{"compound": "BaCu2Se2", "space_group": "Pnma", "system": "F on Se's site, site 4c at 0.34 0.25 0.46", "method": "r²SCAN with HSE06 band edges", "trap level E_t − E_v (+1/-1) [eV]": 1.31, "trap depth E_c − E_t (+1/-1) [eV]": 0.37}
{"compound": "orthorhombic CePtSn", "space_group": "Pnma, No. 62", "method": "r2SCAN meta-GGA", "absorption cross section per unit volume of a small sphere in water from 400 to 700 nm [μm²/μm³]": 16, "absorption cross section per unit volume of a small sphere in water from 700 to 1350 nm [μm²/μm³]": 5.7}
{"compound": "CeGaO3", "space_group": "Pnma", "method": "HSE06 hybrid DFT", "largest unsigned sphere-projected magnetic moment among cerium sites [μB]": 0.94}
{"compound": "2H-WSe2", "space_group": "P63/mmc", "system": "Ir on W's site", "method": "r²SCAN+rVV10 with HSE06 band edges", "remark": "further charges may be stable", "trap level E_t − E_v (+1/0) [eV]": 0.68, "donor ionization energy (+1/0) [eV]": 0.82, "acceptor ionization energy (0/-1) [eV]": 0.88, "trap depth E_c − E_t (0/-1) [eV]": 0.62}